Calculated properties

Tl<sub>3</sub>NaSb<sub>2</sub>Te<sub>6</sub> (C2/m) was studied in r²SCAN+rVV10, where its unit cell volume (24 atoms) equals 763.7 Å³.
Within r2SCAN, RhCo<sub>2</sub>Sc<sub>5</sub> (I4/mcm) is found to have a volume of the conventional unit cell (32 atoms) of 590.1 Å³ and a volume per atom of 18.44 Å³.
Within r2SCAN, Co<sub>3</sub>Si (P6<sub>3</sub>/mmc) is found to have a conventional cell volume (Z = 2) of 84.72 Å³ and a volume per atom of 10.59 Å³.
Cr<sub>3</sub>Li<sub>2</sub>SbO<sub>8</sub> (P6<sub>3</sub>mc) was studied in r²SCAN+U, where its unit cell volume (28 atoms) equals 282.5 Å³ and its volume per atom equals 10.09 Å³.
CuAgHf<sub>2</sub> (P4mm) was studied in r2SCAN, where its volume of the unit cell equals 72.06 Å³ and its number of atoms in the cell equals 4.
Within optB88-vdW, 1T-titanium diselenide (P-3m1) is found to have a cell volume V of 67.13 Å³, a number of formula units Z of 1 and a volume per atom of 22.38 Å³.
Within LDA, HgCdBeSe<sub>3</sub> (P3m1) is found to have a unit cell volume of 141.8 Å³ and a number of atoms in the cell of 6.
Zn<sub>3</sub>Hg<sub>2</sub>MgCaS<sub>7</sub> (Cm) was studied in r2SCAN, where its cell volume equals 648.1 Å³ and its number of atoms in the cell equals 28.
PtTe<sub>5</sub> (Cmmm) was studied in optB88-vdW, where its unit cell volume equals 366.1 Å³ and its number of atoms in the cell equals 12.
SrHOF (P6<sub>3</sub>mc) was studied in PBEsol, where its unit cell volume equals 104.5 Å³ and its number of atoms in the cell equals 8.
Within HSE06, CuSnSb2 (Cmmm) is found to have a unit cell volume (8 atoms) of 193.1 Å³.
sodium tetrachloropalladate (C2/m) was studied in r²SCAN+rVV10, where its unit cell volume (Z = 2) equals 325.2 Å³ and its volume per atom equals 23.23 Å³.
Within r2SCAN, Nd4CuTe3 (Cmmm) is found to have a unit-cell volume (16 atoms) of 494.1 Å³.
RuCs<sub>2</sub>ClBr<sub>5</sub> (I4mm) was studied in vdW-DF2, where its volume of the unit cell (18 atoms) equals 609.2 Å³ and its volume per atom equals 33.85 Å³.
Within PBE, TaOI<sub>2</sub> (C2/m) is found to have a unit-cell volume (Z = 4) of 503.0 Å³.
Within r2SCAN, CuZnPt<sub>7</sub> (P312) is found to have a conventional cell volume (Z = 1) of 132.4 Å³.
Within SevenNet-l3i5 (machine-learned potential), ScInAlN3 (Imm2) is found to have a volume of the conventional unit cell of 133.1 Å³ and a number of atoms in the cell of 12.
TlAlGeO4 (P31c) was studied in HSE06, where its unit cell volume (Z = 2) equals 226.1 Å³ and its volume per atom equals 16.15 Å³.
Np<sub>2</sub>MnRb<sub>2</sub>S<sub>6</sub> (C2/m) was studied in r²SCAN+rVV10, where its volume of the conventional unit cell (Z = 2) equals 622.2 Å³.
Within PBEsol, ordered Hf<sub>0.5</sub>Zr<sub>0.5</sub>O<sub>2</sub> (I-4m2) is found to have a cell volume of 167.9 Å³, a number of atoms in the cell of 12 and a volume per atom of 13.99 Å³.
Fe<sub>8</sub>MoW<sub>3</sub> (P3m1) was studied in SevenNet-0 (machine-learned potential), where its volume of the unit cell equals 145.9 Å³, its number of formula units Z equals 1 and its volume per atom equals 12.16 Å³.
FeMnGe (Pmmn) was studied in PBEsol, where its conventional cell volume (6 atoms) equals 75.66 Å³.
CdRh<sub>2</sub>Nd (Pmma) was studied in PBEsol, where its cell volume V equals 159.4 Å³ and its number of atoms in the cell equals 8.
FeMnZr<sub>2</sub> (Fm-3m) was studied in r2SCAN, where its conventional cell volume equals 286.9 Å³ and its number of formula units Z equals 4.